r2SCAN predicts that KAl11O17 [P63/mmc] has a high-frequency relative permittivity of 2.71, a frequency of the lowest-lying optical mode of 46 cm⁻¹, a maximum zone-center phonon frequency with LO-TO splitting of 1083 cm⁻¹ and a reciprocal effective permittivity for polarons (1/ε∞ − 1/ε0) of 0.241.

HSE06 gives YCuZnP₂ [No. 156] a high-frequency relative permittivity of 13.3, an index of refraction (n) of 3.65, a birefringence of 0.166, a R (below E_g) of 0.324 and an electronic contribution to the polarizability of 17.0 Å³ per formula unit.

HSE06 predicts that KZnB₃O₆ [No. 2] has a high-frequency relative permittivity of 2.40, an index of refraction (n) of 1.55, a birefringence of 0.122, a R (below E_g) of 0.046 and an electronic contribution to the polarizability of 10.3 Å³ per formula unit.

r2SCAN gives CaSn(SO₄)₃ [No. 161] a high-frequency relative permittivity of 2.39, an ε_ion of 3.59, an index of refraction (n) of 1.55, a birefringence of 0.000, a R (below E_g) of 0.046 and an electronic contribution to the polarizability of 19.6 Å³ per formula unit.

HSE06 gives K2Li4UO6 [P-3m1] a high-frequency relative permittivity of 2.95, an index of refraction (n) of 1.72, a birefringence of 0.021, a R (below E_g) of 0.070 and an electronic contribution to the polarizability of 16.6 Å³ per formula unit.

HSE06 predicts that Y3TaO7 [P-1] has a high-frequency relative permittivity of 3.98, an index of refraction (n) of 1.99, a birefringence of 0.057, a R (below E_g) of 0.110 and an electronic contribution to the polarizability of 17.4 Å³ per formula unit.

r2SCAN+U and HSE06 gives La₂NiGeO₆ [No. 14] a high-frequency relative permittivity of 4.45, an ε_ion of 17.9, an index of refraction (n) of 2.11, a birefringence of 0.031, a R (below E_g) of 0.127 and an electronic contribution to the polarizability of 15.1 Å³ per formula unit.

Experiment gives AgAlS2 (chalcopyrite, I-42d) a refractive index of 2.3. r2SCAN gives silver thioaluminate [No. 160] (remark: has imaginary modes) a high-frequency relative permittivity of 6.70, an index of refraction (n) of 2.59, a birefringence of 0.235, a R (below E_g) of 0.196, an electronic contribution to the polarizability of 11.5 Å³ per formula unit and a maximum polar LO phonon wavenumber of 484 cm⁻¹.